First-principles data

According to PBE0, Si on Hf's site next to interstitial F in monoclinic HfO2 in P21/c (remark: the host may rearrange around Si_Hf–F_i(0); Si_Hf–F_i can rearrange into a lower defect; the host may rearrange around F_i(0); F_i can rearrange into a lower defect) has an E_b for (Si_Hf-F_i)[0] from Si_Hf[0] + F_i[0] (energy released on pairing) of 0.90 eV.
At the HSE06 level, Mg substituting for Ga adjacent to S substituting for O in monoclinic Ga2O3 (remark: S_O(+4) may not be converged; the host may rearrange around S_O(+4)) shows an E_b for (Mg_Ga-S_O)[+3] from Mg_Ga[−1] + S_O[+4] (energy released on pairing) of 1.99 eV.
According to HSE06, Si substituting for Zr adjacent to interstitial F in monoclinic ZrO2 (remark: Si_Zr–F_i can rearrange into a lower defect; F_i can rearrange into a lower defect) has an E_b for Fermi energy at mid-gap (energy released on pairing) of 0.90 eV.
According to HSE06, C on O's site next to F on O's site in α-quartz SiO2 in P3221 (remark: C_O–F_O(0) has rearranged away from the named sites) has an E_b for Fermi energy at mid-gap (energy released on pairing) of 3.01 eV.
At the HSE06 level, B substituting for C adjacent to the C self-interstitial in 4H-SiC (remark: B_C–C_i(+3) has rearranged away from the named sites) shows an E_b for Fermi energy at the valence band edge (energy released on pairing) of 5.29 eV.
At the r²SCAN level, N on O's site next to N on O's site in cubic Y2O3 in Ia-3 shows an E_b for (N_O-N_O)[+3] from N_O[+1] + N_O[+2] (energy released on pairing) of 4.26 eV, an E_b for (N_O-N_O)[+2] from N_O[0] + N_O[+2] (energy released on pairing) of 4.02 eV, an E_b for (N_O-N_O)[+1] from N_O[0] + N_O[+1] (energy released on pairing) of 3.01 eV and an E_b for (N_O-N_O)[−2] from N_O[−1] + N_O[−1] (energy released on pairing) of -0.29 eV.
According to HSE06, Be on Ga's site next to a vacancy of Ga in wurtzite GaN in P63mc (remark: Be_Ga–v_Ga(-4) may not be converged; Be_Ga–v_Ga can rearrange into a lower defect) has an E_b for Fermi energy at the conduction band edge (energy released on pairing) of -1.26 eV.
According to HSE06, N substituting for As adjacent to N substituting for As in zinc-blende GaAs in F-43m has an E_b for Fermi energy at the valence band edge (energy released on pairing) of -0.25 eV, an E_b for Fermi energy at mid-gap (energy released on pairing) of -0.25 eV, an E_b for Fermi energy at the conduction band edge (energy released on pairing) of -0.25 eV and an E_b for neutral defects (energy released on pairing) of -0.25 eV.